Calculated properties

Mn2Rh3O8H (R-3m)
functional: DFT (r2SCAN)
unit-cell volume (hexagonal axes, Z = 3): 420.0 Å³

La3YSc2O9 (P3m1)
functional: MACE-MPA-0 (machine-learned potential)
volume of the unit cell (Z = 1): 216.0 Å³
volume per atom: 14.40 Å³

Cs2NaAlH6 (Fm-3m)
functional: PET-OMat-S (machine-learned potential)
cell volume V: 645.5 Å³
number of atoms in the cell: 40
volume per atom: 16.14 Å³

WNiSi (Amm2)
functional: PET-OMAD-S (machine-learned potential)
unit cell volume: 292.2 Å³
number of atoms in the cell: 24

HfNbB2 (Amm2)
functional: DFT (r2SCAN)
unit cell volume (Z = 2): 96.96 Å³
volume per atom: 12.12 Å³

fluorite-type chromium(IV) oxide
functional: DFT (LDA)
cell volume: 97.88 Å³
number of formula units Z: 4

KCu3Ni3Sc(P2O7)4 (P2)
functional: HSEsol
unit cell volume (44 atoms): 472.6 Å³
volume per atom: 10.74 Å³

LiZn2AlSe4 (I-42m)
functional: DFT (PBEsol)
cell volume: 359.6 Å³
number of formula units Z: 2
volume per atom: 22.48 Å³